First-principles data

* BaZrBr6 (barium zirconium bromide) in C2/m, monoclinic: r2SCAN+rVV10 ΔE_hull 53 meV per atom, cohesion energy 4.03 eV/atom, calculated density 4.28 g/cm3
* Mn2Ge2O7 in C2/m, monoclinic: r2SCAN+U shifted to the HSE06 gap calculated onset energy in excess of the band gap E_g 0.16 eV, lowest photon energy with direct absorption coefficient α_dir ≥ 10 μm⁻¹ 2.04 eV, ideal solar conversion efficiency of a 0.5 micron thick PV cell without phonon-assisted absorption 20.2 %